crystal  space group  theory  result
Ho5NiSb2  Pnma  r2SCAN+rVV10  volume of the unit cell 815.4 Å³; number of formula units Z 4
Au7Cu  Fm-3m  SG4  volume of the unit cell (Z = 4) 523.3 Å³; volume per atom 16.35 Å³
BaSrNi4  Immm  HSE06  volume of the unit cell 248.1 Å³; number of formula units Z 2
LiMgH₃  R3c, rhombohedral  HISS  volume of the unit cell (hexagonal axes, Z = 6) 278.3 Å³
SrBr3  P-1  r2SCAN  volume of the unit cell (8 atoms) 288.3 Å³; volume per atom 36.04 Å³
MnFe₄Co  P3m1, trigonal  PBEsol  volume of the unit cell (Z = 1) 59.40 Å³; volume per atom 9.899 Å³
Zn₂LaBiO₆  R3̄, rhombohedral  r2SCAN  volume of the unit cell (hexagonal axes, Z = 3) 429.0 Å³
SbGaP2  P3m1  PBEsol  volume of the unit cell 100.1 Å³; number of formula units Z 1
BaAlIn3  I4mm  PET-OMAD-S (machine-learned potential)  volume of the unit cell 274.0 Å³; number of formula units Z 2
CaRh₄P₃  P4/mmm, tetragonal  PET-MAD-S 1.6 (machine-learned potential)  volume of the unit cell (Z = 1) 120.1 Å³
AgC₄N₃  Ima2, orthorhombic  r2SCAN  volume of the unit cell (Z = 4) 500.2 Å³; volume per atom 15.63 Å³
Cr₂InCl₆  P3̄1m, trigonal  PBEsol  volume of the unit cell 228.8 Å³; number of formula units Z 1; volume per atom 25.42 Å³
CsKUBr6  F-43m  SevenNet-l3i5 (machine-learned potential)  volume of the unit cell (36 atoms) 1451 Å³; volume per atom 40.31 Å³
C40 VSi₂  P6₄22, hexagonal  PET-OMATPES (a learned potential that was trained on r2SCAN), at its own relaxed structure and not DFT's  volume of the unit cell 112.8 Å³; number of atoms in the cell 9; volume per atom 12.53 Å³
C₁₈H₈Se₄  P2₁/c, monoclinic  rVV10  volume of the unit cell 1506 Å³; number of formula units Z 4; volume per atom 12.55 Å³
SrMnCl₄  I4₁/a, tetragonal  r2SCAN+U+rVV10  volume of the unit cell 621.4 Å³; number of formula units Z 4
Hf₄RuZn₃  P4/mmm, tetragonal  PBEsol  volume of the unit cell 136.7 Å³; number of atoms in the cell 8; volume per atom 17.09 Å³
Cu16Mo7O32Te  I222  r2SCANh  volume of the unit cell 1640 Å³; number of formula units Z 2; volume per atom 14.64 Å³
Sr₂PbS₃  C2/c, monoclinic  LDA  volume of the unit cell (24 atoms) 614.2 Å³; volume per atom 25.59 Å³
BaZnAl₂Si  I4mm, tetragonal  r2SCAN  volume of the unit cell (Z = 2) 215.3 Å³
BaSc₂TiO₆  R32, rhombohedral  rigid-ion Morse (force field)  volume of the unit cell (hexagonal axes) 397.1 Å³; number of atoms in the cell 30
YAlInN₃  P3m1, trigonal  r2SCAN  volume of the unit cell (6 atoms) 71.05 Å³
KBaSb  P6₃/mmc, hexagonal  PBE  volume of the unit cell 237.2 Å³; number of formula units Z 2
HgMg3STe3  Amm2  r2SCAN+rVV10  volume of the unit cell 495.2 Å³; number of formula units Z 2
AlTi₄N₃  P6₃/mmc, hexagonal  revPBE+D3  volume of the unit cell (16 atoms) 173.1 Å³; volume per atom 10.82 Å³
A15 Mo3Ge  Pm-3n  MACE-MPA-0 (machine-learned potential)  volume of the unit cell 122.6 Å³; number of formula units Z 2
Mn₃O₅  P2/c, monoclinic  r2SCAN+U  volume of the unit cell (32 atoms) 325.1 Å³; volume per atom 10.16 Å³
LaCoO₃  Imma, orthorhombic  PBE  volume of the unit cell 228.7 Å³; number of atoms in the cell 20
Ga₄SbAs₃  P4̄3m, cubic  r2SCAN+rVV10  volume of the unit cell 191.5 Å³; number of formula units Z 1
La₄CrTiRu₂O₁₂  P2₁/c, monoclinic  r2SCAN  volume of the unit cell 492.0 Å³; number of formula units Z 2; volume per atom 12.30 Å³
CsGeSe₂  C2/m, monoclinic  r2SCAN+rVV10  volume of the unit cell (16 atoms) 562.9 Å³
Ba₅Co₂Nb₂O₁₄  P3̄m1, trigonal  r2SCAN+U  volume of the unit cell 353.5 Å³; number of atoms in the cell 23